DFT results

* RbK₂NaBr₄ [P2/m, No. 10]: GGA-PBEsol conventional cell volume 274.1 Å³, number of atoms in the cell 8